1. Cs2TlSc(BO3)2 (P21): r2SCAN elastic shear modulus 5 GPa, Young's modulus E 15 GPa
2. HgAsP (R3m): r²SCAN+rVV10 elastic shear modulus 15.3 GPa, Young's modulus E 39.3 GPa, Poisson's ratio 0.28, density ρ 6.85 g/cm3, bulk modulus of elasticity 24.5 GPa, elastic anisotropy index Aᵁ 7.9
3. C5H4AgF3N2O3S (C2/c): r²SCAN+rVV10 elastic shear modulus 6.6 GPa, Young's modulus E 17.2 GPa, Poisson's ratio 0.31, density ρ 2.57 g/cm3, bulk modulus of elasticity 14.1 GPa, elastic anisotropy index Aᵁ 1.1
4. lanthanum rhodium germanide La3Rh2Ge4 (C2/m): r2SCAN elastic shear modulus 33.3 GPa, Young's modulus E 88.5 GPa, Poisson's ratio 0.33, density ρ 7.36 g/cm3, bulk modulus of elasticity 83.1 GPa, elastic anisotropy index Aᵁ 0.49
5. intermetallic LaMgZn (P-62m): r2SCAN elastic shear modulus 21.6 GPa, Young's modulus E 55.8 GPa, Poisson's ratio 0.29, density ρ 5.01 g/cm3, bulk modulus of elasticity 44.5 GPa, elastic anisotropy index Aᵁ 0.65
6. lead tin telluride PbSnTe2 (P4/mmm): r²SCAN+rVV10 elastic shear modulus 29 GPa, Young's modulus E 73 GPa
7. YBi2O4Te (P4/mmm): r2SCAN elastic shear modulus 33.5 GPa, Young's modulus E 86.1 GPa, Poisson's ratio 0.29, density ρ 7.69 g/cm3, bulk modulus of elasticity 60.5 GPa, elastic anisotropy index Aᵁ 1.8
8. CaIn2O4 (Fd-3m): PBEsol elastic shear modulus 39 GPa, Young's modulus E 107 GPa
9. BaP2O6 (P212121): r2SCAN elastic shear modulus 27.0 GPa, Young's modulus E 68.3 GPa, Poisson's ratio 0.27, density ρ 3.88 g/cm3, bulk modulus of elasticity 47.3 GPa, elastic anisotropy index Aᵁ 0.69; vs experiment: BaP2O6 (amorphous): density = 3.66 g/cm³ (melt-quenched glass)
10. intermetallic SrSn (Pnma): r2SCAN elastic shear modulus 24.5 GPa, Young's modulus E 59.9 GPa, Poisson's ratio 0.22, density ρ 4.92 g/cm3, bulk modulus of elasticity 35.8 GPa, elastic anisotropy index Aᵁ 0.14; vs experiment: SrSn (CrB type, Cmcm): density = 5.02 g/cm³ (X-ray diffraction)
11. AlAs3O9 (Cc): r2SCAN elastic shear modulus 42.9 GPa, Young's modulus E 104 GPa, Poisson's ratio 0.22, density ρ 3.88 g/cm3, bulk modulus of elasticity 58.6 GPa, elastic anisotropy index Aᵁ 0.47
12. intermetallic MgPd3Ga2 (P4/mmm): r2SCAN elastic shear modulus 38.8 GPa, Young's modulus E 106 GPa, Poisson's ratio 0.36, density ρ 8.93 g/cm3, bulk modulus of elasticity 128 GPa, elastic anisotropy index Aᵁ 2.1
13. CaSi2B2O8 (Pnma): r2SCAN elastic shear modulus 68.9 GPa, Young's modulus E 171 GPa, Poisson's ratio 0.24, density ρ 2.99 g/cm3, bulk modulus of elasticity 109 GPa, elastic anisotropy index Aᵁ 0.34; vs experiment: shear modulus = 64.2 GPa (danburite, single crystal, 298 K, isotropic average), density = 3 g/cm³ (danburite, single crystal), bulk modulus = 113.6 GPa (danburite, single crystal, 298 K, pressure derivative fixed at 4, single-crystal X-ray diffraction)
14. yttrium scandium phosphide Y3ScP4 (Cmmm): r2SCAN elastic shear modulus 64.8 GPa, Young's modulus E 158 GPa, Poisson's ratio 0.21, density ρ 4.12 g/cm3, bulk modulus of elasticity 92.0 GPa, elastic anisotropy index Aᵁ 0.33
15. ThCr2Si2-type SrCo2Si2 (I4/mmm): r2SCAN elastic shear modulus 67 GPa, Young's modulus E 159 GPa
16. yttrium tantalum cobalt antimonide YTaCo2Sb2 (Pmn21): r2SCAN elastic shear modulus 75.4 GPa, Young's modulus E 189 GPa, Poisson's ratio 0.25, density ρ 9.20 g/cm3, bulk modulus of elasticity 126 GPa, elastic anisotropy index Aᵁ 0.30
17. nickel zinc boride Ni3ZnB2 (C2/m): r2SCAN elastic shear modulus 94 GPa, Young's modulus E 247 GPa
18. C3H10CdCl2O2S (Pna21): r²SCAN+rVV10 elastic shear modulus 6.8 GPa, Young's modulus E 17.5 GPa, Poisson's ratio 0.30, density ρ 2.22 g/cm3, bulk modulus of elasticity 14.2 GPa, elastic anisotropy index Aᵁ 0.56
19. InAsF6 (R-3): r2SCAN elastic shear modulus 6.9 GPa, Young's modulus E 18.6 GPa, Poisson's ratio 0.34, density ρ 4.17 g/cm3, bulk modulus of elasticity 19.6 GPa, elastic anisotropy index Aᵁ 1.9
20. intermetallic BaSrPd4 (F-43m): r2SCAN elastic shear modulus 30.0 GPa, Young's modulus E 80.5 GPa, Poisson's ratio 0.34, density ρ 8.64 g/cm3, bulk modulus of elasticity 85.2 GPa, elastic anisotropy index Aᵁ 0.38
21. Ag4TeSe2 (P1): r2SCAN elastic shear modulus 9.9 GPa, Young's modulus E 27.5 GPa, Poisson's ratio 0.38, density ρ 7.25 g/cm3, bulk modulus of elasticity 37.1 GPa, elastic anisotropy index Aᵁ 1.5
22. Cr3SiB4 (Pmmm): r2SCAN elastic shear modulus 173 GPa, Young's modulus E 429 GPa, Poisson's ratio 0.24, density ρ 5.65 g/cm3, bulk modulus of elasticity 272 GPa, elastic anisotropy index Aᵁ 0.22
23. strontium rhodium oxide Sr2RhO4 (I4/mmm): r2SCAN elastic shear modulus 70 GPa, Young's modulus E 180 GPa
24. barium magnesium germanide Ba2Mg12Ge7 (P-3): r2SCAN elastic shear modulus 40.9 GPa, Young's modulus E 96.6 GPa, Poisson's ratio 0.18, density ρ 3.77 g/cm3, bulk modulus of elasticity 50.6 GPa, elastic anisotropy index Aᵁ 0.06
25. intermetallic HfV4Ru5 (P4/mmm): r2SCAN elastic shear modulus 86.5 GPa, Young's modulus E 231 GPa, Poisson's ratio 0.34, density ρ 10.4 g/cm3, bulk modulus of elasticity 237 GPa, elastic anisotropy index Aᵁ 0.20
26. CaNi2Sn (R-3m): r2SCAN elastic shear modulus 33.6 GPa, Young's modulus E 86.9 GPa, Poisson's ratio 0.29, density ρ 5.79 g/cm3, bulk modulus of elasticity 62.1 GPa, elastic anisotropy index Aᵁ 2.3
27. manganese indium vanadium fluoride MnInVF6 (C2): r²SCAN+U elastic shear modulus 10.5 GPa, Young's modulus E 28.6 GPa, Poisson's ratio 0.36, density ρ 3.66 g/cm3, bulk modulus of elasticity 29.2 GPa, elastic anisotropy index Aᵁ 1.3
28. yttrium rhodium silicide YRhSi2 (R-3m): r2SCAN elastic shear modulus 47.8 GPa, Young's modulus E 128 GPa, Poisson's ratio 0.34, density ρ 5.87 g/cm3, bulk modulus of elasticity 126 GPa, elastic anisotropy index Aᵁ 3.9
29. tantalum tungsten boride Ta3WB4 (Amm2): r2SCAN elastic shear modulus 225 GPa, Young's modulus E 544 GPa, Poisson's ratio 0.21, density ρ 14.6 g/cm3, bulk modulus of elasticity 315 GPa, elastic anisotropy index Aᵁ 0.12
30. Pd2InO4 (I41/a): r2SCAN elastic shear modulus 69.2 GPa, Young's modulus E 182 GPa, Poisson's ratio 0.32, density ρ 8.19 g/cm3, bulk modulus of elasticity 164 GPa, elastic anisotropy index Aᵁ 0.27
31. sodium gold oxide NaAu3O4 (Pm-3n): r2SCAN elastic shear modulus 27 GPa, Young's modulus E 78 GPa
32. Ca6Si2ON (Fm-3m): r2SCAN elastic shear modulus 44.6 GPa, Young's modulus E 109 GPa, Poisson's ratio 0.22, density ρ 2.55 g/cm3, bulk modulus of elasticity 64.2 GPa, elastic anisotropy index Aᵁ 0.15